{"compound": "tetragonal CaYb₂SbBr₃", "space_group": "P4/mmm", "method": "DFT-HSE06", "calculated band gap [eV]": 1.6}
{"compound": "rhombohedral Cd₃Zn₄Te₇", "space_group": "R3m", "method": "PET-OMat-S (machine-learned potential)", "cell volume per atom [Å³ per atom]": 32}
{"compound": "orthorhombic MoRu₃Al₂", "space_group": "Cmmm", "method": "BEEF-vdW", "cell volume per atom [Å³ per atom]": 14}
{"compound": "Rb3NaV2O7", "space_group": "C2/m", "method": "r2SCAN shifted to the HSE06 gap", "589 nm refractive index for polarization 34° off the c-axis": 1.74, "nb(589 nm)": 1.84, "real part of the refractive index at 589 nm with the electric field 24° off the a axis": 1.85}
{"compound": "Cs2LaBiSe4", "space_group": "P2/m", "method": "r2SCAN shifted to the HSE06 gap+SOC", "589 nm index of refraction with vibration direction nearly normal to (001)": 2.87, "real part of the refractive index at 589 nm with the electric field 8° off the a axis": 3.23, "nb(589 nm)": 3.43}
{"compound": "triclinic C₂₀H₁₄CuN₁₀O₁₄S₄", "space_group": "P-1", "method": "r2SCAN+rVV10 shifted to the HSE06 gap", "static index of refraction (electronic only)": 1.89, "ion-clamped dielectric constant": 3.59, "refractive index at 589 nm": 1.99, "long-wavelength Δn": 0.278, "birefringence Δn at 589 nm": 0.349, "lowest photon energy with direct absorption coefficient α_dir ≥ 1 μm⁻¹ [eV]": 2.88}
{"compound": "rhombohedral RbBiSe₂", "space_group": "R-3m", "method": "DFT-PBEsol", "remark": "without LO-TO splitting", "highest-frequency Γ mode without LO–TO splitting [cm⁻¹]": 155}
{"compound": "HgInAsSe", "space_group": "R3m", "system": "(01-15) surface", "method": "r2SCAN+rVV10", "surface formation energy [J/m^2]": 0.6}
{"compound": "orthorhombic YO(NO₃)", "space_group": "Pcca", "method": "r2SCAN+rVV10", "first-neighbor distance r(N–O) [Å]": 1.19, "first-neighbor distance r(Y–O) [Å]": 2.20}
{"compound": "Na4SnGeBr2Cl6", "space_group": "Pm", "method": "r2SCAN+rVV10", "net magnetic moment μ [μ_B/atom]": 0.0}
{"compound": "orthorhombic Ni₃Ir", "space_group": "Pnma", "method": "DFT-r2SCAN", "remark": "metallic, and in good metals electrons carry most of the heat", "B/G": 2.22, "speed of longitudinal sound waves [km/s]": 5.47, "shear sound velocity [km/s]": 2.90, "mean sound speed [km/s]": 3.24, "Debye temperature [K]": 426, "κL,min [W m-1 K-1]": 1.2}
{"compound": "monoclinic MnFePd₃", "space_group": "C2/m", "method": "DFT-r2SCAN", "main component Vzz of the EFG tensor at Mn [×10²¹ V/m²]": -2.20, "Mn quadrupolar asymmetry parameter ηQ": 0.26, "Mn quadrupolar coupling constant CQ (absolute value) [MHz]": 17.5, "Mn NQR frequency ν_NQR (highest line) [MHz]": 5.19, "main component Vzz of the EFG tensor at Fe [×10²¹ V/m²]": -5.67, "Fe quadrupolar asymmetry parameter ηQ": 0.27}
{"compound": "orthorhombic Ba₄Al₃Sn", "space_group": "Pmm2", "method": "DFT-r2SCAN", "N(EF) [per eV per atom]": 0.56}
{"compound": "TaMoReSe6", "space_group": "Cm", "system": "sheet, 1 layer", "method": "r2SCAN+rVV10", "cleavage energy Ecl [J/m^2]": 0.4}
{"compound": "orthorhombic CoAsTe", "space_group": "Pmn2₁", "method": "LAK", "near-Fermi-level density of states (DOS, window half-width ≈ 0.2 eV) [states/eV per atom]": 0.167}
{"compound": "orthorhombic MnThSe₃", "space_group": "Cmcm", "method": "DFT-HSE06", "ion-clamped dielectric constant": 8.57, "index of refraction": 2.93, "birefringence magnitude": 0.126, "reflectivity below the band gap": 0.241, "electronic polarisability [Å³ per formula unit]": 20.6}
{"compound": "trigonal Na₂Cd₃SnO₆(11-24) slab", "space_group": "P3₁12", "method": "DFT-r2SCAN", "surface formation energy [J/m^2]": 0.8}
{"compound": "tetragonal Rb₂ThI₂Cl₄", "space_group": "I4/mmm", "method": "r2SCAN+rVV10 shifted to the HSE06 gap", "static index of refraction (electronic only)": 1.79, "ion-clamped dielectric constant": 3.20, "refractive index at 589 nm": 1.83, "long-wavelength Δn": 0.057, "birefringence Δn at 589 nm": 0.069, "Vd": 29}
{"compound": "Al2Te5", "space_group": "I4/m", "system": "electrons", "method": "r2SCAN+SOC", "peak τ-scaled power factor σS²/τ at 300 K [×10¹⁰ W/(m K² s)]": 15, "peak τ-scaled power factor σS²/τ at 600 K [×10¹⁰ W/(m K² s)]": 40, "peak τ-scaled power factor σS²/τ at 900 K [×10¹⁰ W/(m K² s)]": 59}
{"compound": "Y2Rh12Ge7", "space_group": "P-6", "method": "DFT-r2SCAN", "ρλ product along the least favorable axis [×10⁻¹⁶ Ω m²]": 57.7}
{"compound": "NaCl-type TbN(3 1 1) slab", "system": "terminated by a half-occupied layer of Tb over N", "method": "DFT-r2SCAN", "remark": "4f levels left out", "directionally averaged tensile surface stress [N/m]": 0.2}
{"compound": "melt-quenched amorphous hafnium yttrium silicon oxide (Y/(Hf+Y+Si) = 0.27, Si/(Hf+Y+Si) = 0.1)", "method": "r2SCAN+rVV10", "remark": "a learned potential made the glass; this method failed its lab check; its conductivities tend to be low", "Allen–Feldman thermal conductivity κAF at T = 600 K [W m-1 K-1]": 0.933}
{"compound": "wolframite InTaO₄", "method": "DFT-r2SCAN", "Frohlich constant for electrons": 2.41, "electron polaron binding energy Ep [meV]": 187, "polaron-renormalized electron effective mass [mₑ]": 1.8, "Fröhlich α (holes)": 3.34, "E_bind of the hole polaron [meV]": 264, "polaron-renormalised hole mass [mₑ]": 4.6}
{"compound": "monoclinic RaBOF₃", "space_group": "P2₁/c", "method": "DFT-r2SCAN", "E above hull [meV atom⁻¹]": 0.0, "atomization energy per atom [eV atom⁻¹]": 5.71, "mass per unit volume [g/cm³]": 6.22, "energy of formation including the spin-orbit interaction [eV atom⁻¹]": -3.521}
{"compound": "triclinic CuCoBrCl₃", "space_group": "P1", "method": "r2SCAN+U+rVV10", "ΔHf [eV atom⁻¹]": -0.7}
{"compound": "LaOCl(001)/KErS₂(10-14) interface", "method": "r2SCAN+rVV10 with HSE06 band edges", "remark": "4f levels left out", "valence band step from the substrate to the film [eV]": -1.88, "conduction band step from the substrate to the film [eV]": 0.519}
{"compound": "hexagonal Mo₂Fe₃Ni", "space_group": "P6₃/mmc", "method": "DFT-r2SCAN", "ħω_p [eV]": 2.64, "rms band velocity at the Fermi level [×10⁵ m/s]": 1.78, "λ × ρ0 [×10⁻¹⁶ Ω m²]": 13.7, "lowest Drude plasma frequency [eV]": 2.11, "largest intraband plasma frequency [eV]": 2.87, "figure of merit ρλ along the optimal transport axis [×10⁻¹⁶ Ω m²]": 12.0}
{"compound": "Zr4TiSiSb2", "space_group": "I4/mcm", "method": "DFT-r2SCAN", "reflectance at 450 nm [%]": 39, "reflectance at 550 nm [%]": 43, "reflectance at 633 nm [%]": 48, "reflectance at 650 nm [%]": 50}
{"compound": "cubic DyTl", "space_group": "Pm-3m", "method": "DFT-PBEsol", "cell parameter a [Å]": 3.772, "expt.": "a = 3.743 Å (CsCl type, X-ray diffraction)"}
{"compound": "monoclinic CsRbMg₃SiAs₄", "space_group": "P2", "system": "applied [010]–[100] shear of +1.5%", "method": "DD-RSH-CAM", "calculated minimum direct band gap [eV]": 2.208}
{"compound": "rhombohedral WGa₁₂Al₆", "space_group": "R-3", "method": "DFT-r2SCAN", "W 5d partial density of states at the Fermi level per eV per W atom": 0.60, "Ga 4s partial density of states at the Fermi level per eV per Ga atom": 0.077, "Ga 4p partial density of states at the Fermi level per eV per Ga atom": 0.26, "Al 3p partial density of states at the Fermi level per eV per Al atom": 0.17}
{"compound": "orthorhombic TiSn₃O₈", "space_group": "Immm", "system": "N incorporated on the O sublattice (N_O), 4h site at (0, 0.2, 0.5)", "method": "DFT-HSE06", "FWHM at 300 K of the luminescence from hole capture by a centre of charge -1 [eV]": 0.66}